{"formula": "Sn₂NiMn₃O₈", "sg": "Imma", "xc": "DFT (r2SCAN)", "remark": "another spin order may be lower", "magnetic moment per formula unit [μB]": 2.98}
{"formula": "CoCd", "sg": "P-6m2", "xc": "SCAN", "remark": "another spin order may be lower", "magnetic moment per formula unit [μB]": 1.85}
{"formula": "Sn₂Nb₂Zr₃Si", "sg": "I4/m", "xc": "DFT (r2SCAN)", "magnetic moment per formula unit [μB]": 0.00}
{"formula": "RbPb(CO3)F", "sg": "P-6m2", "xc": "DFT (r2SCAN)", "magnetic moment per formula unit [μB]": 0.00}